Calculated properties

Task: estimate the HISS result for Zn₄HgS₃Te₂(010) (Cm, #8) (4.1 Å thick layer).
Answer: CBM depth below vacuum 3.00 eV

Q: What does r2SCAN give for Ga₂Pt₄Y₃ (C2/m, #12)?
A: The unscreened Drude ħω_p is 3.92 eV, the minimum unscreened plasma energy over polarizations is 2.90 eV, the lowest bulk plasmon energy is 13.34 eV, the plasmonic figure of merit −ε′/ε″ at 633 nm is 0.33, the solar absorptance αs (opaque) is 40 % and the visible light transmittance of a 10 nm film is 35 %.

Q: What does r2SCAN give for AlGa₂Pt (Cmcm, #63)?
A: The electronic density of states N(EF) with SO coupling is 0.26 per eV per atom.

Q: What does r2SCAN+rVV10 give for Rb₂P₃ (Fmmm, #69)?
A: The rms displacement of Rb along the a axis at 298 K is 0.158 Å, the r.m.s. amplitude of vibration of rubidium parallel to the b axis at 298 K is 0.145 Å, the rms vibrational amplitude of rubidium in the c direction at 298 K is 0.163 Å, the rms displacement of P along the a axis at 298 K is 0.125 Å, the r.m.s. amplitude of vibration of phosphorus parallel to the b axis at 298 K is 0.196 Å and the rms vibrational amplitude of phosphorus in the c direction at 298 K is 0.134 Å.

Q: What does r2SCAN give for a pair made of Ga-site Be and Ga-site Ge in gallium nitride?
A: The ΔE relative to the closest pair (lowest found, q = 0, d = 4.5 Å) is 0.14 eV.

Task: estimate the r2SCAN result for Rh₄Ir₅(001) (Immm, #71) (5.7 Å thick layer).
Answer: work function φ 5.26 eV

Task: estimate the r2SCAN result for ZrAlSb2 (Amm2).
Answer: principal component of the electric field gradient at the zirconium site 1.64 ×10²¹ V/m², electric field gradient asymmetry η at the zirconium nucleus 0.66, magnitude of e²qQ/h at the Zr site 6.98 MHz, Zr NQR frequency ν_NQR (highest line) 1.95 MHz, principal component of the electric field gradient at the aluminum site 2.23 ×10²¹ V/m² and electric field gradient asymmetry η at the aluminum nucleus 0.97

Q: What does r2SCAN+rVV10 give for rhombohedral Bi₂Se₃(0001) covered by rhombohedral Fe₂O₃(0001)?
A: The work per unit area to separate the interface into two free surfaces is 0.69 J m-2, the minimum distance across the interface d_min is 2.54 Å and the dipole potential step across the interface is -1.03 eV.

Task: estimate the r2SCAN result for In₃Pd₄Hf (I4/mmm, #139).
Answer: maximum ρλ over the transport axes 53.1 ×10⁻¹⁶ Ω m²

Q: What does r2SCAN+U+rVV10 give for MoTlHBr₆ (C2, #5)?
A: The Tl 6s electron count per atom (filled states) is 1.7, the thallium 6s band centre (filled states only, valence band top at zero) is -4.35 eV, the Tl 6p electron count per atom (filled states) is 1.1, the Mo 4d electron count per atom (filled states) is 4.6, the molybdenum 4d band centre (filled states only, valence band top at zero) is -3.08 eV and the H 1s electron count per atom (filled states) is 0.6.

Q: What does r2SCAN+rVV10 give for C₁₂H₁₂CuN₂O₆ (Cc, #9)?
A: The Neel temperature is 0.64 K, the mean-field critical temperature is 0.88 K, the paramagnetic Curie temperature θp is -0.59 K and the energy width of the spin-wave spectrum is 0.53 meV.

Task: estimate the rVV10 result for SnSHCl (R3m, #160).
Answer: enthalpy of formation -0.06 eV/atom